DFT results

Co2In2La7 in Cmmm | DFT-r2SCAN | volume-normalised absorption cross-section of a small spherical particle in water over 400–700 nm 16 μm²/μm³ | volume-normalised absorption cross-section of a small spherical particle in water over 700–1350 nm 5.5 μm²/μm³
Ba2HfSeS3 in Immm | r2SCAN+rVV10 | average Bader charge of Ba 1.52 e | average Bader charge of Hf 2.20 e | average Bader charge of Se -1.23 e | average Bader charge of S -1.34 e
MgCd2HgSe4 in I-42m | PET-MAD-S 1.6 (machine-learned potential) | lowest Γ-point phonon frequency excluding acoustic modes (imaginary reported as negative) 34.24 cm⁻¹
Sc6Co5 in Immm | DFT-r2SCAN | compression modulus 88 GPa
AgSc6Te2 in Pnma | DFT-r2SCAN | spin wave (SW) bandwidth WSW 49 meV
Br6Cl2CoLi6 in R-3m | r2SCAN+U shifted to the HSE06 gap | long-wavelength refractive index 1.81 | ion-clamped dielectric constant 3.28 | index of refraction at 589 nm 1.84 | Abbe no. 36 | photon energy at which the direct absorption coefficient reaches 1 μm⁻¹ 4.31 eV | calculated energy difference ΔE (absorption onset minus band gap) 0.54 eV
Rb3MgH5 in I4/mcm, holes | r2SCAN+SOC | absolute Seebeck coefficient S(T = 900 K) at doping level N = 1e+18 cm⁻³ 678 μV K⁻¹ | absolute Seebeck coefficient S(T = 900 K) at doping level N = 1e+19 cm⁻³ 480 μV K⁻¹ | absolute Seebeck coefficient S(T = 900 K) at doping level N = 1e+20 cm⁻³ 285 μV K⁻¹ | absolute Seebeck coefficient S(T = 900 K) at doping level N = 1e+21 cm⁻³ 108 μV K⁻¹
AuBr6Tc in C2/m | r2SCAN+rVV10 | enthalpy of formation -0.37 eV per atom
chalcopyrite BeGeP2 | GW (G₀W₀@HSE06) | calculated bandgap 1.97 eV
RbCaCO3F in P-6m2, (11-20) surface, 7.7 Å film | HSE12 | surface electron affinity (EA) 1.29 eV
Co2F2O3Te in Pnma | DFT-HSE06 | ion-clamped dielectric constant 3.47 | refr. index 1.86 | refractive index anisotropy (Δn) 0.106 | reflectance in the transparent region below the gap 0.091 | electronic dipole polarizability 10.9 Å³ per formula unit
Ca13Pt2 in P-1 | DFT-r2SCAN | worst-axis ρ0λ 33.3 ×10⁻¹⁶ Ω m²
I6LiNpTl in P-31c | r2SCAN+U | enthalpy of formation -1.10 eV per atom
CrO7P2Sr in P21/c | r2SCAN+U (remark: without LO-TO splitting) | highest-frequency Γ mode without LO–TO splitting 1193 cm⁻¹
GaLiO8Rh4 in F-43m | DFT-r2SCAN | electron Fröhlich parameter αe 0.540 | electron polaron binding energy 40 meV | polaron effective mass m*p (electron) 0.62 m_0 | αh 1.33 | h⁺ polaron binding energy 99 meV | mean longitudinal optical phonon energy 73 meV
In2Se3 in Cc, V_In, 4a position with (x, y, z) = (0, 0.08, 0) | DFT-HSE06 (remark: further charges may be stable) | ε(+1/0) − Ev 0.20 eV | Ec − ε(+1/0) 1.28 eV | ε(0/-1) − Ev 0.46 eV | Ec − ε(0/-1) 1.03 eV
R-3m PtCoO2(0001) on P-3m1 ZrS2(0001) | r2SCAN+rVV10 (remark: this method failed a lab check: work of separation) | work of separation per unit area 2.68 J/m2
α-CuH4O4P2 | r2SCAN+rVV10 | θCW 9.1 K
Ag2O8Sr5 in I4/mmm, calculated at 600 K | DFT-r2SCAN | size of cubic forces relative to harmonic forces in per cent for classical thermal motion 26 | four-phonon share of heat-carrying phonon scattering in per cent 16 | wave-like tunneling share of κL in percent 22
Bi2GePd6 in Immm | DFT-r2SCAN | bismuth 6s occupation number per atom 1.7 | mean energy of the filled bismuth 6s states measured from the Fermi level -11.43 eV | bismuth 6p occupation number per atom 3.1 | mean energy of the filled bismuth 6p states measured from the Fermi level -3.75 eV
HfRb4S4 in I-42m, at p = 1 GPa | DFT-HSE06 | ΔV/V -12.20 %
LaOSbTe2 in P4/nmm | r2SCAN+rVV10 | localized surface plasmon resonance quality factor −ε1/ε2 at 633 nm 0.15 | absorptance averaged over the solar spectrum in the opaque limit 46 % | width of the energy range where the principal components of Re ε differ in sign 0.65 eV | average interband dielectric loss factor ε″ over the 800–2500 nm band 45
CdCl2 in R-3m, nanosheet, 1L | rev-vdW-DF2 (remark: doubtful) | hole effective mass mh* harmonically averaged over directions 1.085 m_0
AlCr2Se4 in Fd-3m, (110) slab, Se termination above Cr | DFT-r2SCAN | work function 5.01 eV